compound & space group & case & functional & result & experiment \\
\hline
CdMgO₂ & R3̄m & biaxially strained by -1% in the (0001) plane & hybrid DFT (HSE06) & volume 11.1 Å³ per atom & - \\
Be2TeSe & P-4m2 & temperature: 300, grain: 20 & r2SCAN+rVV10 & lattice thermal conductivity along c at 300 K by the Boltzmann equation in r2SCAN 40.94 W/(m K) & - \\
NSc₆Sn₂ & Fm3̄m & - & LAK & energy of formation -0.78 eV per atom & - \\
Co₂NiTe₆ & P3̄1m & - & hybrid DFT (HSE06) & calculated band gap with spin-orbit coupling 0.00 eV & - \\
SeSnTe₂Zn₂ & P3m1 & - & DFT (PBEsol) & volume 29.9 Å³ per atom & - \\
La3Te & Pnma & - & r2SCAN+rVV10 & net spin moment (with spin-orbit coupling) 0.11 μB per formula unit & - \\
K₂S₃V & P1̄ & - & r2SCAN+rVV10 & energy above hull 2 meV/atom; cohesive energy 4.05 eV/atom; density 2.33 g/cm³ & - \\
film of Cr₃Si(100) [Pm3̄n] on W(100) [Im3̄m], fit 4 & - & - & r2SCAN+rVV10 & work of separation 5.64 J/m²; shortest distance across 2.35 Å; contact potential -0.322 eV & - \\
InBF4 & Pnma & - & DFT (r2SCAN) & field gradient Vzz (In) -0.96 ×10²¹ V/m²; field gradient's asymmetry (In) 0.34; quadrupole coupling size (In) 17.8 MHz; highest NQR line (In) 2.95 MHz; field gradient Vzz (B) -0.184 ×10²¹ V/m²; field gradient's asymmetry (B) 0.40 & - \\
FeBr2 & P-3m1 & - & DFT (PBEsol) & energy of formation -0.38 eV per atom & formation enthalpy -57.15 kcal/mol (298 K) \\
HfGeO4 & Cmmm & - & DFT (r2SCAN) & calculated band gap 2.26 eV & - \\
scheelite-type AsO₄Sm & - & n-type conduction & r2SCAN + spin-orbit coupling & Seebeck coefficient at 600 K (doping 1e+18 per cm³) -641 μV/K; Seebeck coefficient at 600 K (doping 1e+19 per cm³) -447 μV/K; Seebeck coefficient at 600 K (doping 1e+20 per cm³) -278 μV/K; Seebeck coefficient at 600 K (doping 1e+21 per cm³) -142 μV/K & - \\